Experiment gives FeMoO4 (β (MnMoO4 type, monoclinic), C2/m) a density of 4.368 g/cm³ (X-ray density). r²SCAN+U gives ferrous molybdate in P-1, triclinic a density ρ of 5.46 g/cc and an energy relative to competing phases of 43 meV/atom.
WC predicts that Pb2Lu in I4/mmm, tetragonal has an average DOS within approximately ±0.2 eV of the Fermi level of 0.906 states/eV per atom and a mean carrier speed at the Fermi energy of 6.162 10⁵ m/s.
r²SCAN gives Sn2Ga2Mg in P4/mbm, tetragonal an atomic volume of 22.5 A^3/atom.
r²SCAN+rVV10 predicts that Ca12Bi4N3Se in Im-3m has a density of states at the Fermi level of 0.16 per eV per atom.
r²SCAN+rVV10 predicts that AuNa5Sb2 in R-3m, rhombohedral has a convex hull distance ΔE_hull of 11 meV/atom, a cohesion energy of 2.41 eV atom⁻¹, a density ρ of 4.30 g/cc and a ΔH_f (incl. SOC) of -0.522 eV atom⁻¹.
r²SCAN predicts that Ru19Er5P12 in P-62m, hexagonal has a Bader partial charge averaged over Er sites of 1.70 e, a Bader partial charge averaged over Ru sites of -0.19 e and a Bader partial charge averaged over P sites of -0.41 e.
HSE gives Cl on O's site in SrZnO2 in Pnma (site 4c at 0.26 0.25 0.46) an ε(+1/0) − E_v of 3.80 eV and an E_c − ε(+1/0) of 0.03 eV.
r²SCAN gives In3Sr7N2 in Cmmm, orthorhombic a formation enthalpy of -0.63 eV atom⁻¹.